Calculated properties

CoAg2Cu2 intermetallic in I4/mmm by PET-OMat-S (machine-learned potential) -> shear modulus (Hill average) 36.95 GPa, Young's modulus (Hill average) 100.6 GPa, elastic constant C11 180.4 GPa, elastic constant C12 77.88 GPa, elastic constant C13 110.7 GPa, elastic constant C33 131.5 GPa
barium gallium oxide (Ba2Ga2O5) in C2/m by SevenNet-l3i5 (machine-learned potential) -> shear modulus (Hill average) 43.14 GPa, Young's modulus (Hill average) 110.8 GPa, Poisson's ratio (Hill average) 0.285, longitudinal speed of sound in a polycrystal 4.958 km/s, transverse speed of sound in a polycrystal 2.721 km/s, elastic Debye temperature 361.1 K
monoclinic wolframite NbO4Sc by PET-OMAD-S (machine-learned potential) -> shear modulus (Hill average) 60.74 GPa, Young's modulus (Hill average) 162.4 GPa, Poisson's ratio (Hill average) 0.337, longitudinal speed of sound in a polycrystal 7.130 km/s, transverse speed of sound in a polycrystal 3.538 km/s, elastic Debye temperature 523.5 K
AlLaSn in I4/mmm by SevenNet-0 (machine-learned potential) -> shear modulus (Hill average) 21.87 GPa, Young's modulus (Hill average) 58.95 GPa, elastic constant C11 91.05 GPa, elastic constant C12 61.49 GPa, elastic constant C13 43.72 GPa, elastic constant C33 100.5 GPa
Co4Mn2GaSi in P4/nmm, 2 + 2 superlattice by PET-OMat-S (machine-learned potential) -> shear modulus (Hill average) 100.2 GPa, Young's modulus (Hill average) 257.5 GPa, Poisson's ratio (Hill average) 0.285, longitudinal speed of sound in a polycrystal 6.424 km/s, transverse speed of sound in a polycrystal 3.522 km/s, elastic Debye temperature 519.5 K
RhBO3 in R-3c by PBEsol -> shear modulus (Hill average) 115.3 GPa, Young's modulus (Hill average) 297.2 GPa, elastic constant C11 469.8 GPa, elastic constant C12 181.3 GPa, elastic constant C13 169.5 GPa
Cr2W5 intermetallic in C2/m by MACE-MPA-0 (machine-learned potential) -> shear modulus (Hill average) 127.4 GPa, Young's modulus (Hill average) 339.2 GPa, Poisson's ratio (Hill average) 0.332, longitudinal speed of sound in a polycrystal 5.568 km/s, transverse speed of sound in a polycrystal 2.796 km/s, elastic Debye temperature 379.4 K
CGe4Si5 in I-4m2 by HSE06 -> shear modulus (Hill average) 70.81 GPa, Young's modulus (Hill average) 171.5 GPa, elastic constant C11 197.7 GPa, elastic constant C12 36.39 GPa, elastic constant C13 61.65 GPa, elastic constant C33 174.9 GPa
Ba3ZnSe4 in R-3c by MACE-MPA-0 (machine-learned potential) -> shear modulus (Hill average) 19.27 GPa, Young's modulus (Hill average) 48.94 GPa, elastic constant C11 69.40 GPa, elastic constant C12 24.12 GPa, elastic constant C13 18.81 GPa, elastic constant C33 58.89 GPa
As2CsHMoO9 in P21/c by PET-OMat-S (machine-learned potential) -> shear modulus (Hill average) 12.48 GPa, Young's modulus (Hill average) 30.65 GPa, Poisson's ratio (Hill average) 0.228, longitudinal speed of sound in a polycrystal 3.192 km/s, transverse speed of sound in a polycrystal 1.895 km/s, elastic Debye temperature 239.0 K
CuFr2Li2Po4Zn in C222 by PET-MAD-S 1.6 (machine-learned potential) -> shear modulus (Hill average) 15.76 GPa, Young's modulus (Hill average) 38.47 GPa, highest zone-centre vibration of the computed cell 354.3 cm⁻¹, energy of mixing from FrLiZnPo2 and FrLiCuPo2 in the I-4m2 structure -9.587 meV/atom, Poisson's ratio (Hill average) 0.221, longitudinal speed of sound in a polycrystal 2.503 km/s
palladium silver oxide (PdAgO2) in C2/m by PBEsol -> shear modulus (Hill average) 28.95 GPa, Young's modulus (Hill average) 78.37 GPa, Poisson's ratio (Hill average) 0.353, longitudinal speed of sound in a polycrystal 4.091 km/s, transverse speed of sound in a polycrystal 1.948 km/s